First-principles data

PET-OMat-S (machine-learned potential) run on ScHf4Tl5 [P4/mmm] finished: cell volume = 226.2 Å³, number of formula units Z = 1, volume per atom = 22.62 Å³
r2SCAN run on CaAg2Bi2 [Cmcm] finished: cell volume = 511.2 Å³, number of atoms in the cell = 20
PET-MAD-S 1.6+D3(BJ) (machine-learned potential) run on NaCdInCl6 [P312] finished: cell volume = 225.3 Å³, number of atoms in the cell = 9, volume per atom = 25.03 Å³
r2SCAN run on LuTl3 [Pm-3m] finished: cell volume = 103.3 Å³, number of atoms in the cell = 4
PBE+D3(BJ) run on Ti2Pt3Se10 [P-3m1] finished: cell volume (15 atoms) = 308.4 Å³, volume per atom = 20.56 Å³
r²SCAN+rVV10 run on Fe2Zn [P-3m1] finished: cell volume (Z = 1) = 35.76 Å³
r2SCAN run on Au6GaAl3 [P2_1/m] finished: cell volume = 347.6 Å³, number of formula units Z = 2
MACE-MPA-0 (a learned potential that was trained on PBE), at its own relaxed structure and not DFT's run on Cr7C3 [Pnma] finished: cell volume = 372.8 Å³, number of atoms in the cell = 40
PBEsol run on Sr3HfMn2O9 [P4/mmm] (remark: not the ground state) finished: cell volume = 179.0 Å³, number of formula units Z = 1
PET-MAD-S 1.6+D3(BJ) (machine-learned potential) run on Cs2MgBrClI2 [Immm] finished: cell volume = 528.8 Å³, number of formula units Z = 2, volume per atom = 37.77 Å³
r²SCAN+rVV10 run on La6WO12 [R-3] finished: cell volume (hexagonal axes) = 905.2 Å³, number of formula units Z = 3, volume per atom = 15.88 Å³
r²SCAN+rVV10 run on ZnBe2S3 [Fdd2] finished: cell volume = 1527 Å³, number of formula units Z = 16
PBEsol run on vanadium diantimonide [I4/mcm] finished: cell volume (12 atoms) = 234.2 Å³
MACE-MPA-0 (machine-learned potential) run on La2RuAlO6 [Fm-3m] finished: cell volume = 474.6 Å³, number of formula units Z = 4
PET-OMAD-S (machine-learned potential) run on rutile-type silicon dioxide finished: cell volume (Z = 2) = 47.18 Å³
PBEsol run on BiAuTe2 [R-3m] finished: cell volume (hexagonal axes, Z = 3) = 462.6 Å³
PBE run on SrNi4As6 [C2/c] finished: cell volume (Z = 4) = 769.1 Å³
rev-vdW-DF2 run on carbon dioxide [P4_2/mnm] finished: cell volume = 85.45 Å³, number of atoms in the cell = 6, volume per atom = 14.24 Å³
vdW-DF run on HgTlAs3O6 [R3] finished: cell volume (hexagonal axes, 33 atoms) = 676.6 Å³
rVV10 run on Ti2PtPdSi4 [Pm] finished: cell volume = 128.4 Å³, number of formula units Z = 1
SevenNet-0 (machine-learned potential) run on CoCuSi4 [R-3m] (remark: doubtful: it relaxed to a cell whose proportions differ from the given one's by over 8%) finished: cell volume (hexagonal axes, Z = 3) = 247.2 Å³
MACE-MPA-0 (machine-learned potential) run on cubic lanthanum aluminum oxide [Pm-3m] finished: cell volume (Z = 1) = 55.51 Å³
PBE run on FeB-type titanium monosilicide finished: cell volume (8 atoms) = 119.3 Å³, volume per atom = 14.91 Å³
r2SCAN run on ThNi3 [P6_3/mmc] finished: cell volume (Z = 2) = 121.8 Å³